r2SCAN+rVV10 run on Rb2OsO2Br4 (I4/mmm, tetragonal) finished: electron effective mass = 0.94 mₑ
r2SCAN+rVV10 run on FeTa2Se6 (C2/m, monoclinic) finished: calculated bandgap in the monolayer limit = 0.00 eV
r²SCAN run on neptunium hexaboride (Pm-3m, cubic) finished: zz component of the B electric-field-gradient tensor in its principal axis system = -1.13 ×10²¹ V/m², (Vxx − Vyy)/Vzz at the B site = 0.03, unsigned quadrupole coupling constant (QCC) of B = 1.11 MHz, highest pure quadrupole resonance frequency of boron = 0.555 MHz
r²SCAN run on silver thioarsenate (Pmn2_1, orthorhombic), neutral vacancy on the As sublattice, at the As-rich extreme (remark: ends as S on As's site beside a vacancy of S) finished: E_f = 2.23 eV
r²SCAN run on SrAlGeN3 (P2_1, monoclinic) finished: total magnetic moment per atom = 0.00 Bohr magnetons per atom
r²SCAN run on hexagonal Li2O2 (P63/mmc), (0001) surface, ending in half a plane of Li over O finished: outward relaxation of surface Li atoms relative to the slab center = -0.48 Å
r²SCAN run on MoFeP (Pnma, orthorhombic) (remark: the magnetic order is undecided) finished: total magnetic moment per atom = 0.00 Bohr magnetons per atom
r2SCAN with HSE06 band edges run on monoclinic wolframite scandium niobate, vacancy on the O sublattice, 4g site at (0.28, 0.39, 0.06), under growth conditions most favorable to the defect (remark: further charges may be stable) finished: formation energy for EF in the middle of the band gap = -0.19 eV
DD-RSH-CAM run on barium magnesium carbonate (R-3c, rhombohedral), La-for-Ba substitution finished: E(−2/−3) - E_VBM = 7.91 eV, E_CBM - E(−2/−3) = 1.16 eV
r²SCAN run on Ag3BiSe4 (C2/m) finished: N(EF) including spin-orbit coupling = 0.36 per eV per atom
HSE run on Cu2InAlSe4 (I-4, tetragonal), F-for-Se substitution (remark: further charges may be stable) finished: E(+1/−1) - E_VBM = 1.03 eV, E_CBM - E(+1/−1) = 0.44 eV
GGA-PBEsol run on MgAsPN4 (Cc, monoclinic) finished: calculated direct gap Eg,dir = 2.780 eV
r2SCAN+rVV10 run on Rh(111) on Pd-ended PdCoO2(0001) (delafossite structure) finished: interfacial work of separation = 4.53 J/m2, effective work of adhesion min(W_sep, 2γ_metal) = 4.53 J/m2, contact angle = 46 degrees, metal–substrate distance = 2.27 Å
r²SCAN run on Sc4CoIn (Immm) finished: Sc 3d projected DOS at the Fermi level (states/eV per Sc atom) = 0.35, Co 3d projected DOS at the Fermi level (states/eV per Co atom) = 0.12, In 5s projected DOS at the Fermi level (states/eV per In atom) = 0.007, In 5p projected DOS at the Fermi level (states/eV per In atom) = 0.24
PET-OMat-S (machine-learned potential) run on SrPbWMoO8 (I-4, tetragonal) (remark: without LO-TO splitting) finished: ω_max(Γ) = 859 1/cm
r²SCAN run on PdAuSn4 (P2_1/c, monoclinic) finished: number of electrons in occupied 4d states per Pd atom = 9.3, occupied Pd 4d band center relative to the Fermi level = -3.49 eV, number of electrons in occupied 5d states per Au atom = 9.6, occupied Au 5d band center relative to the Fermi level = -5.15 eV, number of electrons in occupied 5s states per Sn atom = 1.6, occupied Sn 5s band center relative to the Fermi level = -7.02 eV
r2SCAN+rVV10 run on rock-salt EuS (Fm-3m) finished: volume scaling exponent of the magnetic moment = 0.05, bulk modulus B = 56.9 GPa [expt.: bulk modulus = 61 GPa (cubic)]
HSE run on Mg14CoCrO16 (Pmmm, orthorhombic) finished: maximum absolute local magnetic moment on Cr (atomic-sphere integration) = 2.77 Bohr magnetons, maximum absolute local magnetic moment on Co (atomic-sphere integration) = 2.19 Bohr magnetons
MACE-MPA-0 (machine-learned potential) run on FeCo2Sn4 (I4/mmm, tetragonal) finished: lowest ω_opt(Γ) (< 0 if imaginary) = -57.18 1/cm
r²SCAN run on Sr4PdPt2 (Cm) finished: electronic density of states at the Fermi level N(EF) = 0.37 per eV per atom
r2SCAN+rVV10 run on tin sesquisulfide (C2/m, monoclinic) finished: mean nearest-neighbour (NN) distance of sulfur for a coordination number of 3 = 2.578 Å
r²SCAN run on Tl2YAcSe4 (P2/m, monoclinic) finished: r²SCAN energy gap without spin-orbit interaction = 1.65 eV
r2SCAN+rVV10 run on neptunium bismuthide (Fm-3m, cubic) finished: N(EF) including spin-orbit coupling = 0.16 per eV per atom
r2SCAN with spin–orbit coupling run on SrSnF4 (P4/nmm, tetragonal), hole-type charge carriers finished: 600 K Seebeck coefficient when doped to 1e+18 carriers per cubic centimeter = 796 uV/K, 600 K Seebeck coefficient when doped to 1e+19 carriers per cubic centimeter = 598 uV/K, 600 K Seebeck coefficient when doped to 1e+20 carriers per cubic centimeter = 399 uV/K, 600 K Seebeck coefficient when doped to 1e+21 carriers per cubic centimeter = 200 uV/K